Computed values

## Bi2GeS4 (100) surface (space group No. 62), S-terminated, with Ge beneath
r2SCAN+rVV10 results
perpendicular relaxation of the outermost sulfur atoms away from the slab's central plane: 0.10 angstrom

## barium zinc niobate (Ba3ZnNb2O9) (space group No. 164), fluorine-for-oxygen substitution, 6i Wyckoff site with reduced coordinates (0.17, 0.83, 0.68)
r2SCAN with HSE06 band edges results
remark: further charges may be stable
E(+1/0) - E_VBM: 3.92 eV

## tungsten ditelluride (WTe2) (space group No. 187)
r2SCAN+rVV10 and r2SCAN results
dimensionless Fröhlich coupling strength for electrons: 0.050
electron polaron binding energy Ep: 1.3 meV
electron polaron mass: 0.48 m_e
αh: 0.055
Eb (hole polaron): 1.4 meV
hole polaron effective mass: 0.53 m_e

## Mg30CoCrO32 (space group P4/mmm)
r2SCAN+U shifted to the HSE06 gap results
n⊥c (λ = 589 nm): 1.76
refractive index along the c axis at 589 nm: 1.88

## PrNiO2 (space group P4/mmm)
DFT-r2SCAN results
remark: doubtful
volume: 12.5 Å^3/atom

## hexagonal zinc telluride (space group No. 186), (11-20) plane strained biaxially by +3%
AM05 results
directional harmonic mean hole mass ⟨1/mh*⟩⁻¹: 0.186 m_e
lab value: unstrained ZnTe (F-43m): hole mass = 0.68 m_e

## BaRu2Ge2 (001) surface (space group No. 70), terminated by half a layer of Ru, with BaGe2 beneath
DFT-r2SCAN results
perpendicular relaxation of the outermost ruthenium atoms away from the slab's central plane: -0.16 angstrom

## Sr2ZnBiN (space group P21/m), (10-1) surface, ending in Bi over Sr, from the bulk band edges
r2SCAN+rVV10 results
surface ionization potential (IP): 3.49 eV

## Pt5Cu2In (space group No. 55)
DFT-r2SCAN results
principal component of the electric field gradient at the copper site: -1.44 ×10²¹ V/m²
ηQ(Cu): 0.68
unsigned quadrupole coupling constant (QCC) of Cu: 7.67 MHz
Cu NQR frequency ν_NQR (highest line): 4.13 MHz
principal component of the electric field gradient at the indium site: -8.32 ×10²¹ V/m²
ηQ(In): 0.19

## RbPbIBr2 (space group No. 127)
r2SCAN+rVV10 results
electron DOS effective mass: 0.50 m_e
Nc at 300 K: 8.7e+18 cm⁻³
energy difference between the first and second conduction bands: 0.47 eV
mh: 0.26 m_e
DOS effective mass m*_DOS (holes): 0.26 m_e
valence band effective density of states Nv at 300 K: 3.4e+18 cm⁻³

## K2CuCrSe4 (space group No. 70)
r2SCAN+rVV10 results
calculated energy gap: 0.00 eV

## Ca3MgIn12 (space group No. 123)
DFT-r2SCAN results
plasma frequency: 6.40 eV
root mean square (RMS) electron velocity on the Fermi surface: 10.3 ×10⁵ m/s
bulk resistivity × electron mean free path: 12.9 ×10⁻¹⁶ Ω m²
lowest plasma frequency ωp: 5.34 eV
largest principal plasma frequency: 6.87 eV
resistivity–mean free path product along the best axis: 11.4 ×10⁻¹⁶ Ω m²

## Li3CmSe3 (space group R-3)
DFT-r2SCAN results
calculated energy gap: 2.76 eV

## RbLi2Sb (space group No. 59)
r2SCAN+rVV10 results
occupation n_4p per Rb atom: 6.0
centroid of the occupied Rb 4p PDOS (E_VBM = 0): -12.13 eV
occupation n_5s per Sb atom: 1.7
centroid of the occupied Sb 5s PDOS (E_VBM = 0): -8.12 eV
occupation n_5p per Sb atom: 4.9
centroid of the occupied Sb 5p PDOS (E_VBM = 0): -1.22 eV

## 2H-SiC (space group P63mc), temperature: 300, bands: hse06, carriers: holes, doping: 19
phonons at Γ and the response to a field (r2SCAN) results
AMSET input static dielectric constant ε0: 10.0
ħω_po: 121 meV

## NbCo (space group No. 63)
DFT-r2SCAN results
unsigned quadrupole coupling constant (QCC) of Co: 42.8 MHz
Co NQR frequency ν_NQR (highest line): 8.78 MHz

## SrSi7P10 (space group No. 1), free holes
HSE06 with spin–orbit coupling results
maximum power factor per unit relaxation time (PF/τ) at 300 K: 9.2 ×10¹⁰ W/(m K² s)
maximum power factor per unit relaxation time (PF/τ) at 600 K: 15 ×10¹⁰ W/(m K² s)
maximum power factor per unit relaxation time (PF/τ) at 900 K: 16 ×10¹⁰ W/(m K² s)

## NaFeAs2O7 (space group No. 5)
DFT-HSE06 results
calculated energy gap: 4.20 eV

## Ra2B2O5 (space group P-1)
DFT-r2SCAN results
formation enthalpy: -2.89 eV/atom

## Na3Ca2PdO6 (space group C2/m)
DFT-r2SCAN results
calculated energy gap: 0.00 eV

## Ra2La2Cu2Ti2O11 (space group No. 123)
r2SCAN+U results
shortest Ti–O distance: 1.85 angstrom
shortest Cu–O distance: 1.99 angstrom
shortest La–O distance: 2.52 angstrom
shortest Ra–O distance: 2.83 angstrom

## Ga4Se3S (space group No. 186), sulfur monovacancy
DFT-HSE06 results
E(0/-1) - E_VBM: 1.29 eV
E_CBM - E(0/-1): 0.69 eV
E(-1/-2) - E_VBM: 1.38 eV
E_CBM - E(-1/-2): 0.60 eV

## ScTi5Ir6 (space group No. 71)
DFT-r2SCAN results
Sc 3d projected DOS at the Fermi level (states/eV per Sc atom): 0.90
Ti 3d projected DOS at the Fermi level (states/eV per Ti atom): 1.20
Ir 5d projected DOS at the Fermi level (states/eV per Ir atom): 0.32

## TiRh4Pt (space group No. 216)
r2SCAN+SOC results
calculated energy gap: 0.00 eV

## Cd2MnPuO6 (space group No. 148)
r2SCAN+U shifted to the HSE06 gap results
calculated absorption onset energy minus bandgap: 0.05 eV
photon energy at which the direct absorption coefficient reaches 10 μm⁻¹: 2.50 eV
α at 589 nm (direct transitions only): 0.00 per μm
ideal solar cell efficiency for a 0.5 μm thick absorber with direct absorption only: 12.5 %

## TaCoNi6 (space group No. 123)
DFT-r2SCAN results
max. atomic-sphere spin moment ms: 2.15 μ_B

## Ca2ZnBi2 (space group No. 36)
HSE06 with spin–orbit coupling results
number density of carriers of each sign without doping at 300 K: 2.3e+19 cm⁻³
number density of carriers of each sign without doping at 600 K: 3.4e+19 cm⁻³
number density of carriers of each sign without doping at 900 K: 5e+19 cm⁻³

## C10H24GaN3 (space group No. 2)
r2SCAN+rVV10 results
G: 6.5 GPa
Young's modulus (Y): 16.3 GPa
ν: 0.25
density ρ: 1.41 g cm⁻³
bulk modulus under hydrostatic loading: 10.4 GPa
Ranganathan–Ostoja-Starzewski anisotropy index: 0.67

## ZnVO3 (space group No. 63)
r2SCAN+U results
calculated energy gap: 2.28 eV

## CaAl2Te4 (space group P4/nbm), Al on Ca's site
DD-RSH-CAM results
remark: further charges may be stable
E(+1/-1) - E_VBM: 0.95 eV
E_CBM - E(+1/-1): 1.25 eV

## LaMg9Pt2 (space group No. 141)
DFT-r2SCAN results
hyperbolic spectral bandwidth Δ(ħω): 0.00 eV
average imaginary part of the interband relative permittivity (800–2500 nm): 54

## hexagonal CdSe(10-10) with a tetragonal Zr2Si(211) overlayer
r2SCAN+rVV10 with HSE06 band edges results
remark: this method failed a lab check: a barrier's change between two metals on one substrate
n-SBH: -0.307 eV
p-SBH: 1.76 eV